r2SCAN+rVV10 gives C11H7AuIN in P-1 a mean Bader basin volume (N) of 16.6 Å³, a mean Bader basin volume (H) of 6.8 Å³, a mean Bader basin volume (Au) of 30.2 Å³, a mean Bader basin volume (C) of 10.9 Å³ and a mean Bader basin volume (I) of 48.4 Å³.